tetragonal Rh4PtZn2Ga intermetallic (space group P4/mmm, tetragonal) | r2SCAN meta-GGA | EFG tensor eigenvalue Vzz for Rh 1.48 ×10²¹ V/m² | EFG tensor eigenvalue Vzz for Ga -0.62 ×10²¹ V/m² | EFG asymmetry (Ga) 0.00 | magnitude of CQ(Ga) 2.58 MHz | highest-frequency Ga NQR line 1.29 MHz
tetragonal YAgIn5 intermetallic (space group P4/mmm, tetragonal) | r2SCAN meta-GGA | EFG tensor eigenvalue Vzz for Y -1.60 ×10²¹ V/m² | EFG asymmetry (Y) 0.00 | EFG tensor eigenvalue Vzz for Ag -0.06 ×10²¹ V/m² | EFG asymmetry (Ag) 0.00
hexagonal NaCr3Se3 (sodium chromium selenide) (space group P6_3/m, hexagonal) | r2SCAN meta-GGA | EFG tensor eigenvalue Vzz for Na 0.033 ×10²¹ V/m² | EFG asymmetry (Na) 0.00 | magnitude of CQ(Na) 0.082 MHz | highest-frequency Na NQR line 0.041 MHz | EFG tensor eigenvalue Vzz for Cr 2.66 ×10²¹ V/m² | EFG asymmetry (Cr) 0.94
Cs2PbBr3F (space group Immm) | r²SCAN+rVV10 | EFG tensor eigenvalue Vzz for Cs 2.68 ×10²¹ V/m² | EFG asymmetry (Cs) 0.57 | magnitude of CQ(Cs) 0.222 MHz | highest-frequency Cs NQR line 0.046 MHz | EFG tensor eigenvalue Vzz for Pb -4.22 ×10²¹ V/m² | EFG asymmetry (Pb) 0.56